DFT results

SrPdO2 (space group P4/mmm) by HSE06 => unit-cell volume 56.20 Å³, number of formula units Z 1
NbInO4 (space group C2/m) by LDA => volume of the conventional unit cell (24 atoms) 337.6 Å³
CsLi2ScBr6 (space group R-3) by PBEsol => unit cell volume (hexagonal axes) 991.3 Å³, number of atoms in the cell 30, volume per atom 33.04 Å³
Sn4Mn4YLa2 (space group Immm) by HISS (remark: not the ground state) => unit-cell volume 552.2 Å³, number of formula units Z 2, volume per atom 25.10 Å³
CrTa3 (space group P4/mmm) by PET-OMat-S (machine-learned potential) => unit-cell volume 66.55 Å³, number of formula units Z 1
AlSr2AsO6 (space group Fm-3m) by HSE06 => volume of the conventional unit cell 426.4 Å³, number of atoms in the cell 40
Ti3CrZr2 (space group P6_3/mmc) by PBEsol => unit cell volume (Z = 2) 209.3 Å³, volume per atom 17.44 Å³
tetragonal VLaO4 (space group I4_1/amd) by r2SCAN => unit cell volume (24 atoms) 364.8 Å³, volume per atom 15.20 Å³